First-principles data

Y2Te2Se (R-3m) by r²SCAN+rVV10 -> vacuum potential step across an isolated monolayer 0.00 eV